## NiPdIn4 (P4/mmm)
SCAN+rVV10 results
E_mix (ref. PdIn2 and NiIn2, both Fm-3m): 2.051 meV atom⁻¹